{"formula": "C2CdSe2", "sg": "Pc", "xc": "PET-OMAD-S (machine-learned potential)", "unit cell volume (Z = 2) [Å³]": 167.9, "volume per atom [Å³]": 16.79}